Simulation summary

| Compound | Symmetry | System | Functional | Remark | ΔHf [eV per atom] |
|---|---|---|---|---|---|
| Na3Ag3Sb2 | R-3m | - | r2SCAN+rVV10 | - | -0.30 |
| Ca3Mg2Ag3 | P6_3/mcm | - | r2SCAN | - | -0.25 |
| Cs2CoH4 | I4/mmm | - | HSE06 | doubtful: it includes the strain energy of another functional's geometry | -0.19 |
| MgMoSe4 | P2/c | - | r2SCAN | - | -0.55 |
| ZrRu5Si4 | P4/mmm | - | LDA | - | -0.66 |
| LaYAl2 | Amm2 | - | PBEsol | - | -0.35 |
| Sr2Ca2Mg2Sb3As | Cm | - | r2SCAN+D3(BJ) | - | -1.17 |
| Bi2Te2Se0.267S0.733 | R-3m | randomly mixed alloy | r2SCAN+rVV10 | - | -0.34 |
| Ta3IrAl2 | P6/mmm | - | r2SCAN | - | -0.37 |
| EuIr2Si2 | I4/mmm | - | rVV10 | - | -0.91 |
| Mn2Al3Ga3 | Cmm2 | - | PBEsol | - | -0.13 |
| Ir2Ni4In2BC | I4/mmm | - | LDA | - | -0.11 |
| KSi | P3m1 | - | rev-vdW-DF2 | - | 0.04 |
| Ag4BrCl3 | Amm2 | - | mBEEF | - | -0.60 |
| Zr5Si0.75Ga2.25 | P6_3/mcm | randomly mixed alloy | r2SCAN | - | -0.66 |
| Pb2CdSnSe2S2 | Pm | - | r2SCAN | - | -0.59 |